Simulation summary

| Formula | Symmetry | Method | Conduction-band effective mass [mₑ] |
|---|---|---|---|
| C16H18BrNO2 | P21 | r²SCAN+rVV10 | 3.90 |